Computed values

| crystal | space group | method | result |
|---|---|---|---|
| Zn4SnPbGe2As8 | C2 | DFT-PBEsol | volume of the conventional unit cell 768.6 Å³; number of atoms in the cell 32; volume per atom 24.02 Å³ |
| Sr4AuAg3 | Pmm2 | HSE12 | unit cell volume 258.4 Å³; number of formula units Z 1; volume per atom 32.30 Å³ |
| Li2ReO3 | R-3c | r2SCAN+rVV10 | volume of the conventional unit cell (hexagonal axes) 312.8 Å³; number of formula units Z 6 |
| Zr4VC3N2 | R-3m | PET-OMAD-S (machine-learned potential) | unit cell volume (hexagonal axes, Z = 3) 345.2 Å³ |